DFT results

Q: What does HSE06+SOC give for pyrochlore calcium pyroantimonate?
A: The intrinsic electrical conductivity divided by the relaxation time at 900 K is 0.0020 ×10¹⁸ per Ω m s.

Q: What does r²SCAN give for BaMgS2 (space group Cmcm)?
A: The harmonic mean of the directional hole effective masses is 0.774 mₑ.